We ran SevenNet-l3i5 (machine-learned potential) on orthorhombic Sc₂TaPt₃ [#71] and found that its volume of the conventional unit cell (Z = 2) is 222.7 Å³.